compound & symmetry & functional & remark & result \\
\hline
Sc$_2$PSb & C2/m, No. 12 & MACE-MPA-0 (machine-learned potential) & - & volume of the conventional unit cell 174.5 Å³; number of formula units Z 2 \\
LaIr$_6$B$_4$ & P6/mmm, No. 191 & r²SCAN & - & volume of the conventional unit cell (11 atoms) 158.0 Å³ \\
HgZnO2 & R-3m & r²SCAN & - & volume of the conventional unit cell (hexagonal axes) 161.4 Å³; number of atoms in the cell 12 \\
Ge$_2$BiSbSe$_5$ & Cm, No. 8 & SCAN & - & volume of the conventional unit cell (Z = 2) 482.5 Å³; volume per atom 26.80 Å³ \\
BaSrTi$_2$O$_6$ & I4mm, No. 107 & GGA-PBE & doubtful: the cell's symmetry or starting geometry may have kept it from a lower structure & volume of the conventional unit cell 257.5 Å³; number of atoms in the cell 20 \\
Sr$_2$CaV$_2$O$_7$ & I4/mmm, No. 139 & PBE+U & - & volume of the conventional unit cell 307.9 Å³; number of atoms in the cell 24 \\
Cd$_3$MgSeTeS$_2$ & Amm2 & BEEF-vdW & - & volume of the conventional unit cell (16 atoms) 468.5 Å³ \\
Ga2In3As3Sb2 & Imm2 & r²SCAN & - & volume of the conventional unit cell 572.6 Å³; number of formula units Z 2 \\